First-principles data

Cd2GeTe4 (space group I-4, tetragonal) | DFT (PBEsol) | effective mass of electrons 0.07 m₀